crystal; symmetry; system; theory; remark; result
Sn2Mn3CuS8; R3m; -; DFT (r2SCAN); -; "vibrational entropy at 50 K 42 J/(mol K); vibrational entropy at 100 K 139 J/(mol K); vibrational entropy at 200 K 314 J/(mol K); vibrational entropy at 298 K 437 J/(mol K); vibrational entropy at 600 K 671 J/(mol K); vibrational entropy at 1000 K 847 J/(mol K)"
SnTi2; P63/mmc; -2.4% isotropic strain within the (10-10) plane; PBEsol+DMFT; -; Sommerfeld coefficient γ 1.722 mJ/(mol K²)
non-crystalline Ga27Ge5Se68; -; -; r2SCAN+rVV10; a learned potential made the glass; "S_vib(300 K) 4.71 k_B per atom; zero point energy E_ZP 27.9 meV per atom"
Co2TeSeS2; Pm; (1,1) superlattice; PBEsol+DMFT; doubtful: the result may owe much to the strain of another method's geometry; Sommerfeld coefficient γ 18.054 mJ/(mol K²)
CuPd8Sr3; R3m; -; DFT (r2SCAN); -; "E_hull 83 meV per atom; E_coh per atom 3.96 eV per atom; N(E_F) 0.51 per eV per atom; band value of the electronic specific heat coefficient 14.5 mJ/(mol K²); density 8.44 g/cm3"
Rh8Mg3La; R3m; -; DFT (r2SCAN); -; "E_hull 75 meV per atom; E_coh per atom 4.74 eV per atom; N(E_F) 0.83 per eV per atom; band value of the electronic specific heat coefficient 23.4 mJ/(mol K²); density 8.56 g/cm3"
Pu2K2Cl7; Cmmm; -; r2SCAN+rVV10; -; "E_hull 34 meV per atom; E_coh per atom 4.07 eV per atom; N(E_F) 0.72 per eV per atom; band value of the electronic specific heat coefficient 18.6 mJ/(mol K²); density 4.08 g/cm3; ΔE_f with SOC -2.351 eV per atom"
amorphous N49Si46B5 at 2.811 g/cm³; -; -; r2SCAN+rVV10; a learned potential made the glass; "S_vib(300 K) 1.31 k_B per atom; zero point energy E_ZP 104 meV per atom"
Rh2FeSe6; C2/m; -; PBEsol+DMFT; -; Sommerfeld coefficient γ 4.716 mJ/(mol K²)
FeCa9O10; C2/m; element: Fe; harmonic phonons (r2SCAN+U, with PBEsol+U's Born charges); -; "upper limit over lower limit of the lowest-frequency gap in the r2SCAN+U phonon spectrum (set to 1 without a gap) 1; zero-point vibrational energy (ZPVE) calculated with r2SCAN+U 54.5 meV per atom; r2SCAN+U vibrational entropy S_vib at 298 K 406 J/(mol K); phonon heat capacity at 298 K in the harmonic approximation (r2SCAN+U) 418 J/(mol K); r2SCAN+U iron phonon band center 152 cm⁻¹; average Fe force constant from r2SCAN with a Hubbard U correction 91 N/m"
Cr3SiP; Cmcm; -; PBEsol+DMFT; -; Sommerfeld coefficient γ 18.525 mJ/(mol K²)
Ga12PtTb4; Im-3m; -; r2SCAN, quasi-harmonic to first order, at constant pressure, with the electrons' part, if any; -; heat capacity at constant pressure at 300 K (r2SCAN) 422 J/(mol K)
ZnCo3Y4; Pmm2; -0.5% isotropic strain within the (010) plane; PBEsol+DMFT; -; Sommerfeld coefficient γ 37.688 mJ/(mol K²)
GaPdRhNi; F-43m; -1% isotropic strain within the (001) plane; PBEsol+DMFT; -; Sommerfeld coefficient γ 33.848 mJ/(mol K²)
Sc2AsTe; P63/mmc; -; DFT (r2SCAN); -; "vibrational entropy at 50 K 10.4 J/(mol K); vibrational entropy at 100 K 40.8 J/(mol K); vibrational entropy at 200 K 93.6 J/(mol K); vibrational entropy at 298 K 130.0 J/(mol K); vibrational entropy at 600 K 197.6 J/(mol K); vibrational entropy at 1000 K 248.0 J/(mol K)"
Ru2CaGeAs; I4mm; -; DFT (r2SCAN); -; "E_hull 0.0 meV per atom; E_coh per atom 4.95 eV per atom; N(E_F) 0.53 per eV per atom; band value of the electronic specific heat coefficient 6.30 mJ/(mol K²); density 7.20 g/cm3"